Simulation summary

trigonal ordered W₀.₂₅Mo₀.₇₅Te₀.₅SeS₀.₅ (P3m1, No. 156) by r2SCAN+rVV10 → elastic shear modulus 34.5 GPa, modulus of elasticity in tension 84.4 GPa, Poisson's coefficient ν 0.22, mass density 7.26 g cm⁻³, bulk modulus −V(∂P/∂V) 39.7 GPa, Ranganathan–Ostoja-Starzewski anisotropy index 3.6
triclinic Bi₄Ru₂O₁₁ (P1̄, No. 2), (010)-oriented surface, BiO termination above O and Bi by r2SCAN → local moment on the ruthenium atoms nearest the surface 1.23 Bohr magnetons